Computed values

compound  space group  system  functional  remark  result  experimental value
Nb2BCl2  P-3m1  -  r2SCAN+rVV10  -  theoretical energy gap 0.00 eV  -
PdGa  P213  -  DFT (PBEsol)  -  electronic density of states near the Fermi level (within about 0.2 eV) 0.269 states/eV per atom; modulus of rigidity (Hill average) 57.55 GPa; polycrystalline Young's modulus (Hill) 153.9 GPa; second-order elastic constant C11 238.3 GPa; second-order elastic constant C12 116.8 GPa; second-order elastic constant C44 55.53 GPa  -
HfZr4SnSb3  C2/m  -  r2SCAN meta-GGA  -  crystal density 8.56 g/cm3; cohesion energy 5.16 eV/atom; total density of states (TDOS) at EF 0.59 per eV per atom  -
ordered Cd0.5Zn0.5CO3  P-3, No. 147  -  r2SCAN meta-GGA  -  crystal density 4.76 g/cm3; cohesion energy 5.02 eV/atom  -
ZrTaCN  P3m1, No. 156  -  PET-OMat-S (machine-learned potential)  -  lowest optical phonon frequency at Γ (imaginary shown as negative) 144.4 cm-1  -
InBPSb  P3m1, No. 156  -  DFT-LDA  -  theoretical energy gap 0.17 eV  -
K3Hg2In3O8  P-1  -  r2SCAN meta-GGA  -  B0 60 GPa  -
Sb6SSe2Te6  Cm, No. 8  atomically thin sheet, 2-layer  PBE+D3(BJ)  -  cleavage energy 0.49 J/m²  -
indium(I) fluoride  P4/nmm, No. 129  -  HSE06 hybrid DFT  -  theoretical energy gap 0.00 eV  -
Rb2Pd3S4  P6222, No. 180  -  HSEsol  -  net magnetization 0.00 μB/atom  -
thallium bismuth disulfide  R3m, No. 160  -  HSE06 hybrid DFT  -  theoretical smallest valence-to-conduction band separation at the same k-point 1.13 eV  TlBiS2 (R-3m): band gap 0.4 eV
Rb2MnCl6  P-3m1  -  DFT (PBE)  -  maximum atomic magnetic moment μ_max 2.75 μB; μ0M 0.00 T; energy gain of the FM state over the most stable alternative spin configuration -3 meV per magnetic atom  -
LuPtGe  Pnma, No. 62  -  r2SCAN meta-GGA  -  net magnetization 0.00 μB/atom  -
vanadium(III) iodide  Cmcm, No. 63  -  r2SCAN+rVV10  -  crystal density 5.00 g/cm3; E_compound − E_competing phases 129 meV/atom; cohesion energy 2.89 eV/atom  VI3 (phase not stated): density 5.21 g/cm³ (298 K)
wurtzite cadmium monosulfide  P63mc, No. 186  pressure: 1.5 GPa  PBE+D3  -  mh* (harmonic average over directions) 0.354 m_0  CdS (P63mc) at ambient pressure: hole mass 0.8 m_e (300 K)
InW3  Fm-3m, No. 225  -  DFT (PBEsol)  -  theoretical energy gap 0.00 eV  -
K4Po3  P63mc, No. 186  -  r2SCAN meta-GGA  -  ε∞ 5.10  -
GeF3  P-1, No. 2  -  r2SCAN meta-GGA  -  ion-clamped dielectric constant (r²SCAN) 2.52  -
Sc2GaN3  P-3m1, No. 164  -  DFT (PBEsol)  -  lattice parameter a 3.124 Å; c-axis lattice parameter 7.491 Å; crystal density 5.289 g/cm3; mean nearest-neighbor separation 2.183 Å  -
WRuSi  F-43m, No. 216  -  DFT-LDA  -  lowest optical phonon frequency at Γ (imaginary shown as negative) 218.0 cm-1  -
antifluorite K2O  Fm-3m  -  PET-OMAD-S (machine-learned potential)  -  longitudinal acoustic velocity (polycrystalline average) 4.378 km/s; aggregate shear-wave velocity VS 2.251 km/s; Debye temperature ΘD from the average sound velocity 271.4 K  -
InScSTe2  -  atomically thin sheet, -2% in-plane biaxial strain  PET-OMat-S (machine-learned potential)  -  lowest optical phonon frequency at Γ (imaginary shown as negative) 26.51 cm-1  -
CaYCo4B4  P4/mmm, No. 123  -  r2SCAN, for the best-conducting or the mean polarisation  above a zero of ε1 at 0.80 eV that is too damped to count  Epl of the lowest plasmon mode (best-conducting or average polarization) 15.35 eV  -
SrVSb2  I4/mmm, No. 139  -  DFT (PBE)  not the ground state  net magnetization 0.17 μB/atom  -
C15 TaV2  Fd-3m, No. 227  -  r2SCAN meta-GGA  -  net magnetization 0.00 μB/atom  -
ThNiP  P63/mmc  -  r2SCAN meta-GGA  -  E_form -1.30 eV/atom  -
rubidium auride  F-43m, No. 216  -  DFT (PBE)  -  crystal density 3.75 g/cm3; cohesion energy 2.07 eV/atom  RbAu (CsCl type, Pm-3m): density 6.78 g/cm³
VRuN  P4/nmm, No. 129  -  DFT (PBEsol)  -  second-order elastic constant C33 502.1 GPa; second-order elastic constant C44 165.9 GPa; Hill-averaged Poisson ratio 0.263; longitudinal acoustic velocity (polycrystalline average) 7.959 km/s; aggregate shear-wave velocity VS 4.513 km/s; Debye temperature ΘD from the average sound velocity 687.4 K  -
CsAgCdP4  I-4m2, No. 119  -  HSEsol  -  net magnetization 0.00 μB/atom  -
SnSSe  P21/m  -  HSE03  -  theoretical minimum direct energy gap 1.401 eV  -
Tl2Cd3Te4  P42/nnm  -  r2SCAN+rVV10  -  E_form -0.38 eV/atom  -
Cu2Co7O9  C2/m, No. 12  -  r2SCAN+U  -  maximum atomic magnetic moment μ_max 2.58 μB; μ0M 0.00 T  -